Computed values

We ran r2SCAN on LaNi2Ge2 (I4/mmm) and found that its field gradient Vzz (La) is -1.83 ×10²¹ V/m², its field gradient's asymmetry (La) is 0.00, its quadrupole coupling size (La) is 9.12 MHz, its highest NQR line (La) is 1.95 MHz, its field gradient Vzz (Ni) is 0.61 ×10²¹ V/m² and its field gradient's asymmetry (Ni) is 0.00.
We ran r2SCAN on Be2PtZr2 (P4/mbm) and found that its field gradient Vzz (Zr) is -8.34 ×10²¹ V/m², its field gradient's asymmetry (Zr) is 0.45, its quadrupole coupling size (Zr) is 35.5 MHz, its highest NQR line (Zr) is 10.3 MHz, its field gradient Vzz (Be) is 0.09 ×10²¹ V/m² and its field gradient's asymmetry (Be) is 0.61.
We ran HSE06 on Ce2NpRb3S6 (C2/m) and found that its computed least direct gap is 2.16 eV.
We ran r2SCAN on Ni21Pt2B6 (Fm-3m) and found that its net spin moment (with spin-orbit coupling) is 2.81 μB per formula unit.
When Fe3Li3NiO8 (R-3m) is calculated with r2SCAN+U, the hole mass (in the ab plane) is 2.0 m_e.
We ran r2SCAN on Cm5Tc2O12 (C2/m) and found that its sizes of spin moments (with spin-orbit coupling, Cm) is 6.16 μB and its sizes of spin moments (with spin-orbit coupling, Tc) is 0.96 μB.
When Y2MgPt3Ge4 (P-4m2) is calculated with r2SCAN, the states at the Fermi level per eV per atom of its element (Y 4d) is 0.38, the states at the Fermi level per eV per atom of its element (Pt 5d) is 0.21, the states at the Fermi level per eV per atom of its element (Ge 4s) is 0.039 and the states at the Fermi level per eV per atom of its element (Ge 4p) is 0.29.
When Hf4STe9Zr (Cm) is calculated with rVV10, the density of states within about 0.4 eV of the Fermi level is 0.273 states/eV per atom.
When B6O(0001)/rhombohedral Al2O3(01-12) is calculated with r2SCAN+rVV10 with HSE06 band edges, the valence offset (film less substrate) is 3.28 eV and the conduction offset (film less substrate) is -2.12 eV.
We ran r2SCAN+rVV10 on amorphous indium magnesium oxide (In0.74Mg0.26O1.37) (remark: a learned potential made the glass) and found that its Cahill-Pohl minimum thermal conductivity at 300 K is 0.93 W/(m K), its Cahill-Pohl minimum thermal conductivity at high temperature is 1.0 W/(m K), its longitudinal speed of sound is 5.17 km/s and its transverse speed of sound is 2.60 km/s.
We ran HSE06 on the (La_Ca–H_i) defect complex in fluorite calcium fluoride and found that its binding energy (positive if they attract) (La_Ca(+1) + H_i(-1) → La_Ca–H_i(0)) is 1.00 eV.
We ran r2SCAN on Mg4Ru (I4/m) and found that its absorption of a small sphere in water (400 to 700 nm) is 11 μm²/μm³ and its absorption of a small sphere in water (700 to 1350 nm) is 6.4 μm²/μm³.
We ran r2SCAN + SOC on LaCoN (P42/mmc) and found that its magnetic anisotropy constant is -0.45 MJ/m³.
When a sheet of BSe (two layers, parallel, Se over B) is calculated with r2SCAN+D3(BJ), the electron affinity is 2.99 eV.
When Sr2CoO3Cl (P21/m) is calculated with r2SCAN+U, the mean Bader charge (Sr) is 1.60 e, the mean Bader charge (Co) is 1.60 e, the mean Bader charge (O) is -1.33 e and the mean Bader charge (Cl) is -0.82 e.
We ran PBEsol on K3Ag3BiP (R3m) (remark: doubtful) and found that its static dielectric constant is 14.2.
When C on O's site in monoclinic RbTaO3 (C2/m) (site 4i at 0.12 0 0.45) is calculated with r2SCAN with HSE06 band edges, the unpaired electrons (charge +4) is 0.00, the unpaired electrons (charge +3) is 1, the unpaired electrons (charge +1) is 1, the unpaired electrons (charge 0) is 0.00 and the unpaired electrons (charge -2) is 0.00.
We ran r2SCAN on Gd4S12Si3 (R3c) (at 600 K) and found that its median free path (heat carriers) is 2.4 nm, its median speed (heat carriers) is 1.7 km/s and its median lifetime (heat carriers) is 1.7 ps.
We ran r2SCAN on CdP2 (Pna21) and found that its thermal pressure at 300 K (a) is 1.2 MPa/K, its thermal pressure at 300 K (b) is 1.3 MPa/K and its thermal pressure at 300 K (c) is 1.2 MPa/K.
We ran PBEsol+DMFT at 600 K with J = 0.73 eV and a fixed double counting, paramagnetic on Cr3Ga (Pm-3n) (j: 0.73, double counting: fixed, bands: pbesol, kelvin: 600) and found that its paramagnet's gap by DMFT is 0.0 eV, its mass enhancement by DMFT is 2.08, its electronic heat capacity coefficient γ by DMFT, per formula unit is 17.5 mJ/(mol K²), its paramagnet's largest lasting local moment along one axis by DMFT is 0.93 μB and its largest instantaneous local moment along one axis by DMFT is 2.48 μB.
When Cr3Rh5 (Amm2) is calculated with r2SCAN, the formation energy is -0.15 eV/atom.
When huntite-type ytterbium aluminum borate (at 600 K) is calculated with r2SCAN, the frequency below which heat is carried (50%) is 152 cm-1 and the frequency below which heat is carried (90%) is 405 cm-1.
We ran r2SCAN+U on nickel niobate (Pbcn) (at 300 K) and found that its cubic forces at classical thermal displacements percent of harmonic is 14, its four phonon percent of heat carrying phonons scattering is 3 and its tunnelling percent of conductivity is 9.
We ran r2SCAN+rVV10 with HSE06 band edges on SnSb2Te4(0001)/La2GeI2(0001) and found that its valence offset (film less substrate) is 0.27 eV and its conduction offset (film less substrate) is -0.15 eV.